Cd2SSe (space group P-4m2) / GGA-PBE / unit cell volume: 111.9 Å³ / number of formula units Z: 1
AgPd(IO3)3 (space group #2) / r²SCAN / cell volume (Z = 2): 441.3 Å³
MgIn3 (space group #221) / GGA-PBEsol / unit-cell volume (4 atoms): 95.35 Å³ / volume per atom: 23.84 Å³
Ga2AlN2As (space group #156) / WC / unit cell volume (Z = 2): 174.6 Å³ / volume per atom: 14.55 Å³
Ni4BeAl (space group #123) / r²SCAN / volume of the conventional unit cell: 122.4 Å³ / number of formula units Z: 2 / volume per atom: 10.20 Å³
ordered Al0.5In0.5N (space group #115) / SCAN / unit cell volume: 50.90 Å³ / number of atoms in the cell: 4
Y2Ni3CuGa4 (space group P-4m2) / r²SCAN / unit cell volume (Z = 1): 162.0 Å³
PbInSeI (space group #160) / r²SCAN+rVV10 / volume of the unit cell (hexagonal axes): 410.9 Å³ / number of formula units Z: 3